DFT results

Crystal, Space group, Theory, Result
HfWCGe, "R3m, #160", GGA-PBEsol, unit-cell volume (hexagonal axes) 172.1 Å³; number of formula units Z 3
SnTaSTe3, "P3m1, #156", rVV10, unit cell volume (6 atoms) 171.0 Å³; volume per atom 28.49 Å³
perovskite manganese titanate, -, r2SCAN+U, volume of the unit cell (20 atoms) 207.2 Å³
K3LaTe2O9, P63/mmc, r²SCAN, cell volume 482.7 Å³; number of formula units Z 2
Fe3Pd, "C2/m, #12", GGA-PBEsol, unit-cell volume 197.5 Å³; number of atoms in the cell 16; volume per atom 12.34 Å³
MgCu2PbTe4, I-42m, LDA, unit cell volume 479.5 Å³; number of atoms in the cell 16
Al2PAs, P3m1, CHGNet 0.3.0 (machine-learned potential), unit-cell volume (12 atoms) 264.0 Å³; volume per atom 22.00 Å³
niobium (Nb), "P63/mmc, #194", r²SCAN, unit cell volume 224.7 Å³; number of atoms in the cell 12
NbCu2Pt, "P4/mmm, #123", GGA-PBEsol, volume of the unit cell 56.47 Å³; number of atoms in the cell 4; volume per atom 14.12 Å³
TaWAl6, "P4/mmm, #123", GGA-PBEsol, unit cell volume 121.9 Å³; number of formula units Z 1
Cr4CN, "I-4m2, #119", r²SCAN, volume of the unit cell (12 atoms) 115.4 Å³
Tm4Pr2Co2Sn, "Immm, #71", GGA-PBE, cell volume (Z = 4) 915.1 Å³; volume per atom 25.42 Å³